DFT results

## Ca$_2$La$_4$Ge$_2$ON (I4/mmm)
HSE06 hybrid DFT results
volume of the conventional unit cell (20 atoms): 476.7 Å³